Computed values

With r²SCAN, we obtain for rhombohedral Au₂BaIn (R-3m) an interband ε2 (0.5 eV) of 57, an interband ε2 (0.75 eV) of 31, an interband ε2 (1 eV) of 18, an interband ε2 (1.25 eV) of 12, an interband ε2 (1.5 eV) of 8.7 and an interband ε2 (2 eV) of 7.2. With r²SCAN, we obtain for orthorhombic HfMg₂Zr₄ (Cmmm) an interband ε2 (3 eV) of 12 and an interband ε2 (5 eV) of 5.7. Calculations on Nb2PdSi2 (C2/m) with r²SCAN yield an interband ε2 (3 eV) of 15 and an interband ε2 (5 eV) of 11. With r²SCAN, we obtain for orthorhombic CaPt₂Si₄ (Pnma) an interband ε2 (0.5 eV) of 48, an interband ε2 (0.75 eV) of 29, an interband ε2 (1 eV) of 23, an interband ε2 (1.25 eV) of 20, an interband ε2 (1.5 eV) of 20 and an interband ε2 (2 eV) of 20.